DFT results

With HSE06 + spin-orbit coupling, we obtain for electron transport in Mg3MoO6 (space group R-3) a 300 K Seebeck coefficient when doped to 1e+18 carriers per cubic centimeter of -740 μV/K, a 300 K Seebeck coefficient when doped to 1e+19 carriers per cubic centimeter of -542 μV/K, a 300 K Seebeck coefficient when doped to 1e+20 carriers per cubic centimeter of -345 μV/K and a 300 K Seebeck coefficient when doped to 1e+21 carriers per cubic centimeter of -161 μV/K.
Calculations on electron transport in Ca2Si5N8 (space group Cc) with HSE06 + spin-orbit coupling yield a 300 K Seebeck coefficient when doped to 1e+18 carriers per cubic centimeter of -415 μV/K, a 300 K Seebeck coefficient when doped to 1e+19 carriers per cubic centimeter of -224 μV/K and a 300 K Seebeck coefficient when doped to 1e+20 carriers per cubic centimeter of -74 μV/K.
With HSE06 + spin-orbit coupling, we obtain for electron transport in glaserite-type K3LuV2O8 a 300 K Seebeck coefficient when doped to 1e+18 carriers per cubic centimeter of -597 μV/K, a 300 K Seebeck coefficient when doped to 1e+19 carriers per cubic centimeter of -400 μV/K, a 300 K Seebeck coefficient when doped to 1e+20 carriers per cubic centimeter of -218 μV/K and a 300 K Seebeck coefficient when doped to 1e+21 carriers per cubic centimeter of -82 μV/K.
With r2SCAN + spin-orbit coupling, we obtain for electron transport in BaSnF4 (space group P4/nmm) a 300 K Seebeck coefficient when doped to 1e+18 carriers per cubic centimeter of -568 μV/K, a 300 K Seebeck coefficient when doped to 1e+19 carriers per cubic centimeter of -369 μV/K, a 300 K Seebeck coefficient when doped to 1e+20 carriers per cubic centimeter of -174 μV/K and a 300 K Seebeck coefficient when doped to 1e+21 carriers per cubic centimeter of -29 μV/K.
With HSE06 + spin-orbit coupling, we obtain for holes in K3V5O14 (space group P31m) a 300 K Seebeck coefficient when doped to 1e+18 carriers per cubic centimeter of 764 μV/K, a 300 K Seebeck coefficient when doped to 1e+19 carriers per cubic centimeter of 566 μV/K, a 300 K Seebeck coefficient when doped to 1e+20 carriers per cubic centimeter of 366 μV/K and a 300 K Seebeck coefficient when doped to 1e+21 carriers per cubic centimeter of 163 μV/K.
With HSE06 + spin-orbit coupling, we obtain for electrons in SrSnF6 (space group Fm-3m) a 300 K Seebeck coefficient when doped to 1e+18 carriers per cubic centimeter of -443 μV/K, a 300 K Seebeck coefficient when doped to 1e+19 carriers per cubic centimeter of -250 μV/K, a 300 K Seebeck coefficient when doped to 1e+20 carriers per cubic centimeter of -90 μV/K and a 300 K Seebeck coefficient when doped to 1e+21 carriers per cubic centimeter of -21 μV/K.
Calculations on electrons in Ca3(PO4)2 (space group R-3m) with r2SCAN + spin-orbit coupling yield a 300 K Seebeck coefficient when doped to 1e+18 carriers per cubic centimeter of -636 μV/K, a 300 K Seebeck coefficient when doped to 1e+19 carriers per cubic centimeter of -438 μV/K, a 300 K Seebeck coefficient when doped to 1e+20 carriers per cubic centimeter of -242 μV/K and a 300 K Seebeck coefficient when doped to 1e+21 carriers per cubic centimeter of -78 μV/K.
With r2SCAN + spin-orbit coupling, we obtain for valence-band holes in Y3AlC3 (space group Pmma) (remark: The undoped crystal's own electrons and holes change the coefficient by 10 μV/K or more up to 10²¹ per cm³ at 300 K, up to 10²¹ at 600 K and up to 10²¹ at 900 K, and the second set's often at heavier doping and lower temperature too. Those values, of which some even have their sign reversed, hang on the overlap, and on giving electrons and holes the same relaxation time. r2SCAN can close a real gap. HSE06 gives these bands no gap) a 300 K Seebeck coefficient when doped to 1e+18 carriers per cubic centimeter of 2 μV/K, a 300 K Seebeck coefficient when doped to 1e+19 carriers per cubic centimeter of 2 μV/K, a 300 K Seebeck coefficient when doped to 1e+20 carriers per cubic centimeter of 2 μV/K and a 300 K Seebeck coefficient when doped to 1e+21 carriers per cubic centimeter of -1 μV/K.
With HSE06 + spin-orbit coupling, we obtain for electrons in LaAuO3 (space group Pbcm) a 300 K Seebeck coefficient when doped to 1e+18 carriers per cubic centimeter of -673 μV/K, a 300 K Seebeck coefficient when doped to 1e+19 carriers per cubic centimeter of -475 μV/K, a 300 K Seebeck coefficient when doped to 1e+20 carriers per cubic centimeter of -277 μV/K and a 300 K Seebeck coefficient when doped to 1e+21 carriers per cubic centimeter of -84 μV/K.
With HSE06 + spin-orbit coupling, we obtain for electron transport in TiRuIrIn (space group F-43m) a 300 K Seebeck coefficient when doped to 1e+18 carriers per cubic centimeter of -448 μV/K, a 300 K Seebeck coefficient when doped to 1e+19 carriers per cubic centimeter of -466 μV/K, a 300 K Seebeck coefficient when doped to 1e+20 carriers per cubic centimeter of -272 μV/K and a 300 K Seebeck coefficient when doped to 1e+21 carriers per cubic centimeter of -87 μV/K.
Calculations on valence-band holes in SrY2F8 (space group C2/m) with HSE06 + spin-orbit coupling (remark: The holes are so heavy that they may hop rather than move in bands, which the calculation assumes) yield a 300 K Seebeck coefficient when doped to 1e+18 carriers per cubic centimeter of 752 μV/K, a 300 K Seebeck coefficient when doped to 1e+19 carriers per cubic centimeter of 554 μV/K, a 300 K Seebeck coefficient when doped to 1e+20 carriers per cubic centimeter of 358 μV/K and a 300 K Seebeck coefficient when doped to 1e+21 carriers per cubic centimeter of 170 μV/K.
With r2SCAN + spin-orbit coupling, we obtain for electron transport in InAsF6 (space group R-3) a 300 K Seebeck coefficient when doped to 1e+18 carriers per cubic centimeter of -567 μV/K, a 300 K Seebeck coefficient when doped to 1e+19 carriers per cubic centimeter of -370 μV/K, a 300 K Seebeck coefficient when doped to 1e+20 carriers per cubic centimeter of -183 μV/K and a 300 K Seebeck coefficient when doped to 1e+21 carriers per cubic centimeter of -55 μV/K.
Calculations on holes in Sr2Ca2As2O (space group I4/mmm) with HSE06 + spin-orbit coupling yield a 300 K Seebeck coefficient when doped to 1e+18 carriers per cubic centimeter of 490 μV/K, a 300 K Seebeck coefficient when doped to 1e+19 carriers per cubic centimeter of 294 μV/K, a 300 K Seebeck coefficient when doped to 1e+20 carriers per cubic centimeter of 118 μV/K and a 300 K Seebeck coefficient when doped to 1e+21 carriers per cubic centimeter of 38 μV/K.
With HSE06 + spin-orbit coupling, we obtain for electron transport in keutschite (AgCu2AsS4) a 300 K Seebeck coefficient when doped to 1e+18 carriers per cubic centimeter of -336 μV/K, a 300 K Seebeck coefficient when doped to 1e+19 carriers per cubic centimeter of -185 μV/K, a 300 K Seebeck coefficient when doped to 1e+20 carriers per cubic centimeter of -108 μV/K and a 300 K Seebeck coefficient when doped to 1e+21 carriers per cubic centimeter of -41 μV/K.
Calculations on valence-band holes in TlC3H2Se (space group P-1) with HSE06 + spin-orbit coupling yield a 300 K Seebeck coefficient when doped to 1e+18 carriers per cubic centimeter of 583 μV/K, a 300 K Seebeck coefficient when doped to 1e+19 carriers per cubic centimeter of 386 μV/K, a 300 K Seebeck coefficient when doped to 1e+20 carriers per cubic centimeter of 196 μV/K and a 300 K Seebeck coefficient when doped to 1e+21 carriers per cubic centimeter of 53 μV/K.
Calculations on electron transport in LiHoGe (space group P-62m) with HSE yield a 300 K Seebeck coefficient when doped to 1e+18 carriers per cubic centimeter of -32 μV/K, a 300 K Seebeck coefficient when doped to 1e+19 carriers per cubic centimeter of -33 μV/K, a 300 K Seebeck coefficient when doped to 1e+20 carriers per cubic centimeter of -37 μV/K and a 300 K Seebeck coefficient when doped to 1e+21 carriers per cubic centimeter of -11 μV/K.